Calculated properties

LaIrF7 in P21/c was studied in DFT-r2SCAN, where its rms displacement along one axis at 0 K (La) equals 0.034 Å, its rms displacement along one axis at 0 K (Ir) equals 0.030 Å and its rms displacement along one axis at 0 K (F) equals 0.069 Å.

Within r²SCAN+U, BaSrMn₂O₆ in P6₃/mmc is found to have a rms displacement along one axis at 0 K (Ba) of 0.035 Å, a rms displacement along one axis at 0 K (Sr) of 0.042 Å, a rms displacement along one axis at 0 K (Mn) of 0.034 Å and a rms displacement along one axis at 0 K (O) of 0.057 Å.

Within DFT-r2SCAN, LaDy₃S₆ in P2₁/m is found to have a rms displacement along one axis at 0 K (La) of 0.036 Å, a rms displacement along one axis at 0 K (Dy) of 0.035 Å and a rms displacement along one axis at 0 K (S) of 0.051 Å.

Lu₃Ga₅O₁₂ in Ia3̄d was studied in DFT-r2SCAN, where its rms displacement along one axis at 0 K (Lu) equals 0.030 Å, its rms displacement along one axis at 0 K (Ga) equals 0.035 Å and its rms displacement along one axis at 0 K (O) equals 0.052 Å.